In3P2As (space group P3m1) by PET-OMAD-S (machine-learned potential) => min. optical phonon freq. at Γ (imag. as negative) 42.84 1/cm, average linear thermal expansion coefficient at 300 K 4.562 ×10⁻⁶ K⁻¹, basal-plane linear expansion coefficient α$_⊥$ at 300 K 4.622 ×10⁻⁶ K⁻¹, linear thermal expansivity along c at 300 K 4.443 ×10⁻⁶ K⁻¹, Grüneisen γ(300 K) 0.577, heat capacity C$_p$ at 300 K 138.54 J/(mol K)